* Pt12Sn3Bi in P4/mmm: r2SCAN ratio of absorption cross-section to particle volume for a small sphere suspended in water at wavelengths of 400 to 700 nm 8.9 μm²/μm³, ratio of absorption cross-section to particle volume for a small sphere suspended in water at wavelengths of 700 to 1350 nm 2.1 μm²/μm³
* RbNaZrCl6 in P-31c: r2SCAN+rVV10 me* in the ab plane 18 m_e, electron effective mass along c 18 m_e
* Mg3HfPd4 in I4/mmm: r2SCAN real permittivity ε′ at 633 nm -6.5, imaginary part of the relative permittivity at 633 nm 10
* TiGe2O6 in C2: HSE06 V/N 15.8 Å³ per atom
* ZnTa2O6 in P42/mnm, F at the O position, site 8j at 0.3 0.3 0.32, in the growth that favours it most: r2SCAN with HSE06 band edges (remark: further charges may be stable) defect formation enthalpy with the Fermi energy at midgap -0.74 eV
* Cd3Zn4O7 in R3m: r2SCAN minimum optical phonon frequency ω_min at the Γ point (imaginary modes negative) 19.55 cm^-1
* NbMn4Pt in F-43m: r2SCAN V/N 13.9 Å³ per atom
* Nb2V3Ir in P63/mmc: r2SCAN partial DOS of Nb 4d states at EF per eV and Nb atom 0.79, partial DOS of V 3d states at EF per eV and V atom 0.94, partial DOS of Ir 5d states at EF per eV and Ir atom 0.63
* LiN3 in R-3m, (11-20) surface, 8.1 Å film: sX-LDA (remark: doubtful: it includes the strain energy of another functional's geometry) specific surface energy 0.24 J/m^2
* Hg in P6/mmm: r2SCAN Δa/a0 in percent at a ΔV/V0 of 1% 0.31, linear strain along c (%) per 1% increase in volume 0.38
* RuSiO4 in Cmmm: WC theoretical electronic band gap 0.00 eV
* Ru2AlGa in P4/mmm: HSE06 θD from the mean sound velocity 490.0 K
* AmCl4 in P-1: r2SCAN+rVV10 electron effective mass parallel to the layers 40 m_e, n-type DOS effective mass 11 m_e, effective conduction band density of states (300 K) 9.2e+20 cm^-3, gap to the next-higher conduction band in the same spin channel 0.00 eV, energy offset to the CBM of the other spin channel 1.21 eV, valence-band hole effective mass 4.3 m_e
* Nb3Rh2Pt3 in Pmmm: r2SCAN interband ε2 at 0.5 eV 53, interband ε2 at 0.75 eV 45, interband ε2 at 1 eV 42, interband ε2 at 1.25 eV 44, interband ε2 at 1.5 eV 49, interband ε2 at 2 eV 40
* Ti4B2PSe in P-6m2: TPSS DOS within ~0.2 eV of EF 0.548 states/eV per atom
* Ba3La2Cr2Ti3O15 in Cmmm: r2SCAN+U ∂Eg/∂p -12.8 meV/GPa, theoretical V(dE_g/dV) 2.38 eV, theoretical direct-gap volume deformation potential aV 2.37 eV, slope of ln(magnetic moment) vs. ln(volume) 0.20, bulk modulus −V(∂P/∂V) 186 GPa